First-principles data

PBEsol+DMFT at 600 K with a fixed double counting, paramagnetic gives CrFeAl2 (Fm-3m) (double counting: fixed, bands: pbesol, kelvin: 600) a DMFT-calculated electronic gap of the paramagnet of 0.0 eV, a long-lived local magnetic moment (DMFT) of 2.89 Bohr magnetons and a DMFT instantaneous local magnetic moment of 3.23 Bohr magnetons.

PBEsol+DMFT at 600 K with a fixed double counting, paramagnetic gives Co$_{13}$Ni$_{10}$B$_{6}$ (#225) (double counting: fixed, bands: pbesol, kelvin: 600) a DMFT-calculated electronic gap of the paramagnet of 0.0 eV, a DMFT mass renormalization of 1.87, a coefficient of the T-linear electronic heat capacity per formula unit in DMFT of 160.9 mJ/(mol K²), a maximum persistent local moment μ$_{loc}$ (one Cartesian component, paramagnetic DMFT) of 0.59 Bohr magnetons and a maximum root-mean-square z component of the instantaneous local moment in DMFT of 1.58 Bohr magnetons.

r2SCAN+DMFT at 600 K, paramagnetic gives BaMoO$_{3}$ (#194) (double counting: following, bands: r2scan, kelvin: 600) a DMFT-calculated electronic gap of the paramagnet of 0.0 eV, a maximum persistent local moment μ$_{loc}$ (one Cartesian component, paramagnetic DMFT) of 0.92 Bohr magnetons and a maximum root-mean-square z component of the instantaneous local moment in DMFT of 1.83 Bohr magnetons.

r2SCAN+DMFT at 600 K with a fixed double counting, paramagnetic gives MnFe7 (Fm-3m) a DMFT-calculated electronic gap of the paramagnet of 0.0 eV, a maximum root-mean-square z component of the instantaneous local moment in DMFT of 2.91 Bohr magnetons and a long-lived local magnetic moment (DMFT) of 2.22 Bohr magnetons.

r2SCAN+DMFT at 600 K with a fixed double counting, paramagnetic gives Fe$_{5}$Co$_{2}$Al$_{7}$ (#12) a DMFT-calculated electronic gap of the paramagnet of 0.0 eV, a maximum root-mean-square z component of the instantaneous local moment in DMFT of 2.01 Bohr magnetons and a maximum persistent local moment μ$_{loc}$ (one Cartesian component, paramagnetic DMFT) of 1.22 Bohr magnetons.

r2SCAN+DMFT at 600 K with a fixed double counting, paramagnetic gives Li$_{5}$Fe$_{4}$CoAs$_{5}$ (#85) (double counting: fixed, bands: r2scan, kelvin: 600) a DMFT-calculated electronic gap of the paramagnet of 0.0 eV, a maximum persistent local moment μ$_{loc}$ (one Cartesian component, paramagnetic DMFT) of 0.93 Bohr magnetons and a maximum root-mean-square z component of the instantaneous local moment in DMFT of 2.06 Bohr magnetons.

r2SCAN+DMFT at 600 K with a fixed double counting, paramagnetic predicts that Sc$_{4}$TiN$_{4}$ (#87) has a DMFT-calculated electronic gap of the paramagnet of 0.0 eV, a DMFT mass renormalization of 1.13, a coefficient of the T-linear electronic heat capacity per formula unit in DMFT of 7.4 mJ/(mol K²), a maximum root-mean-square z component of the instantaneous local moment in DMFT of 1.47 Bohr magnetons and a maximum persistent local moment μ$_{loc}$ (one Cartesian component, paramagnetic DMFT) of 0.20 Bohr magnetons.

r2SCAN+DMFT at 600 K, paramagnetic gives Y$_{2}$Nb$_{2}$O$_{7}$ (#227) (double counting: following, bands: r2scan, kelvin: 600) a DMFT-calculated electronic gap of the paramagnet of 0.0 eV.

PBEsol+DMFT at 600 K with a fixed double counting, paramagnetic predicts that Nb$_{4}$Fe$_{7}$Ge (#164) (double counting: fixed, bands: pbesol, kelvin: 600) has a DMFT-calculated electronic gap of the paramagnet of 0.0 eV, a DMFT mass renormalization of 2.12, a coefficient of the T-linear electronic heat capacity per formula unit in DMFT of 122.2 mJ/(mol K²), a maximum persistent local moment μ$_{loc}$ (one Cartesian component, paramagnetic DMFT) of 0.99 Bohr magnetons and a maximum root-mean-square z component of the instantaneous local moment in DMFT of 2.04 Bohr magnetons.

r2SCAN+DMFT at 600 K with a fixed double counting, paramagnetic predicts that Mn3AlC2 (P63/mmc) (double counting: fixed, bands: r2scan, kelvin: 600) has a DMFT-calculated electronic gap of the paramagnet of 0.0 eV, a maximum persistent local moment μ$_{loc}$ (one Cartesian component, paramagnetic DMFT) of 1.70 Bohr magnetons and a maximum root-mean-square z component of the instantaneous local moment in DMFT of 2.44 Bohr magnetons.

r2SCAN+DMFT at 600 K with a fixed double counting, paramagnetic predicts that Mn$_{2}$RuSi (#216) has a DMFT-calculated electronic gap of the paramagnet of 0.0 eV, a maximum root-mean-square z component of the instantaneous local moment in DMFT of 3.00 Bohr magnetons and a long-lived local magnetic moment (DMFT) of 2.64 Bohr magnetons.

PBEsol+DMFT at 600 K with U = 7 eV and a fixed double counting, paramagnetic gives Ni6Pd8In (Fmmm) (u: 7.0, double counting: fixed, kelvin: 600) a DMFT-calculated electronic gap of the paramagnet of 0.0 eV, a DMFT mass renormalization of 2.20, a coefficient of the T-linear electronic heat capacity per formula unit in DMFT of 195.3 mJ/(mol K²), a maximum persistent local moment μ$_{loc}$ (one Cartesian component, paramagnetic DMFT) of 0.50 Bohr magnetons and a maximum root-mean-square z component of the instantaneous local moment in DMFT of 1.07 Bohr magnetons.

r2SCAN+DMFT at 600 K with a fixed double counting, paramagnetic gives Nb$_{2}$MnBe$_{2}$Al (#63) (double counting: fixed, bands: r2scan, kelvin: 600) a DMFT-calculated electronic gap of the paramagnet of 0.0 eV, a DMFT mass renormalization of 1.30, a coefficient of the T-linear electronic heat capacity per formula unit in DMFT of 10.3 mJ/(mol K²), a maximum persistent local moment μ$_{loc}$ (one Cartesian component, paramagnetic DMFT) of 0.60 Bohr magnetons and a maximum root-mean-square z component of the instantaneous local moment in DMFT of 2.05 Bohr magnetons.

PBEsol+DMFT at 600 K with a fixed double counting, paramagnetic predicts that TiTaCo$_{6}$ (#225) (double counting: fixed, bands: pbesol, kelvin: 600) has a DMFT-calculated electronic gap of the paramagnet of 0.0 eV, a DMFT mass renormalization of 1.54, a coefficient of the T-linear electronic heat capacity per formula unit in DMFT of 34.3 mJ/(mol K²), a maximum persistent local moment μ$_{loc}$ (one Cartesian component, paramagnetic DMFT) of 0.29 Bohr magnetons and a maximum root-mean-square z component of the instantaneous local moment in DMFT of 1.60 Bohr magnetons.

PBEsol+DMFT at 600 K with a fixed double counting, paramagnetic predicts that TiTaRu$_{2}$ (#225) has a DMFT-calculated electronic gap of the paramagnet of 0.0 eV, a DMFT mass renormalization of 1.10, a coefficient of the T-linear electronic heat capacity per formula unit in DMFT of 9.0 mJ/(mol K²), a DMFT instantaneous local magnetic moment of 1.571 Bohr magnetons and a long-lived local magnetic moment (DMFT) of 0.10 Bohr magnetons.

r2SCAN+DMFT at 600 K with J = 1.05 eV and a fixed double counting, paramagnetic predicts that VMn$_{2}$C (#62) (j: 1.05, double counting: fixed, bands: r2scan, kelvin: 600) has a DMFT-calculated electronic gap of the paramagnet of 0.0 eV, a maximum persistent local moment μ$_{loc}$ (one Cartesian component, paramagnetic DMFT) of 1.07 Bohr magnetons and a maximum root-mean-square z component of the instantaneous local moment in DMFT of 2.41 Bohr magnetons.